First-principles data

At the r²SCAN level, CaO2 [Pna21] shows an elastic constant (C44) of 45.2 GPa, an elastic constant (C55) of 50.4 GPa and an elastic constant (C66) of 71.4 GPa.

According to sX-LDA, the (311) face of fluorite-type PtAl$_2$ [Fm$\bar{3}$m] (14.2 Å thick layer) (remark: doubtful: it includes the strain energy of another functional's geometry) has a surface energy of 1.8 J/m².

At the r²SCAN level, melt-quenched amorphous Al–Si–O–N (20.7 at.% Al, 19.9 at.% Si, 36.2 at.% O and 23.1 at.% N) (remark: a learned potential made the glass) shows a formation energy of -2.209 eV/atom.

At the r²SCAN level, BaCu$_8$Zn$_4$ [I4/mmm] shows an absorption of a small sphere in water (400 to 700 nm) of 21 μm²/μm³ and an absorption of a small sphere in water (700 to 1350 nm) of 3.1 μm²/μm³.

According to r²SCAN, Ga2AlAsSb2 [I-4m2] (-3% uniaxial strain along [110]) (remark: without LO-TO splitting) has a highest zone-center phonon frequency of 281 cm⁻¹.

According to r²SCAN, TlPbGaBr$_6$ [P3] (remark: without LO-TO splitting) has a highest zone-center phonon frequency of 185 cm⁻¹.

According to r²SCAN, BaCaZn$_3$ [Cmcm] has an interband ε2 (3 eV) of 3.2 and an interband ε2 (5 eV) of 3.6.

At the r²SCAN+U+rVV10 level, Rb3MoBr6 [P21/c] shows a nearest neighbours (Mo–Br) of 2.62 Å and a nearest neighbours (Rb–Br) of 3.26 Å.

At the r²SCAN level, Rb$_3$GaO$_3$ [C2/m] (calculated at 300 K) shows a lattice thermal conductivity (a) of 1.2 W/(m K), a lattice thermal conductivity (b) of 0.78 W/(m K) and a lattice thermal conductivity (c) of 0.98 W/(m K).

At the r²SCAN level, Y$_5$Zn$_2$Te [I4/mcm] shows a formation energy of -0.6 eV per atom.

According to r²SCAN, VMnRuGe [F$\bar{4}$3m] has a formation energy of -0.3 eV per atom.

At the GGA-PBEsol level, AlAs shows a shear modulus (Hill average) of 39.38 GPa, a Young's modulus (Hill average) of 99.99 GPa, an elastic constant C11 of 107.8 GPa, an elastic constant C12 of 54.58 GPa and an elastic constant C44 of 51.24 GPa. As measured, AlAs (F-43m) has a shear modulus of 42.4 GPa, a Young's modulus of 116 GPa, a C11 of 119.3 GPa (zinc blende, 300 K), a C12 of 57 GPa (zincblende, 298 K) and a C44 of 57.2 GPa (zinc blende, 300 K).